Calculated properties

* NbWO$_4$ (No. 65): HSE06 hybrid DFT calculated band gap 0.00 eV
* YPt$_3$B$_2$ (No. 191): PET-OMat-S (machine-learned potential) lowest optical phonon at the zone centre (negative if imaginary) -72.67 cm⁻¹
* PdAlTe4 (C2/m): DFT (PBEsol) bulk modulus 60 GPa
* MgTiO$_3$(0001)/Ge$_2$Sb$_2$Te$_5$(0001) interface: r²SCAN+rVV10 work of separation 0.412 J/m², shortest distance across 2.91 Å, interface dipole -0.765 eV